formula & symmetry & method & states at Fermi level with spin-orbit coupling [per eV per atom] & cohesive energy with spin-orbit coupling [eV/atom] \\
\hline
CrFe2Ir9 & P4/mmm & r2SCAN meta-GGA & 0.81 & 5.99 \\
Y2TiIr3Si4 & P-4m2 & r2SCAN meta-GGA & 0.59 & 6.08 \\